Task: estimate the G0W0@r²SCAN (with r²SCAN's spin-orbit coupling added) result for ZnCd2S3 (Imm2).
Answer: smallest vertical gap minus band gap by single-shot GW including spin-orbit effects 0.00 eV